DFT results

| Compound | Space group | Functional | Result |
|---|---|---|---|
| tetragonal Cu₂Hg₂AsI₃ | No. 115 | r2SCAN | unit cell volume 247.4 Å³; number of atoms in the cell 8; volume per atom 30.92 Å³ |
| rhombohedral MoBe₄C₃ | No. 166 | r2SCAN | volume of the conventional unit cell (hexagonal axes, 24 atoms) 183.4 Å³ |